Simulation summary

## TiW₃ (space group Immm, orthorhombic)
PBEsol+DMFT results
γ: 7.912 mJ/(mol K²)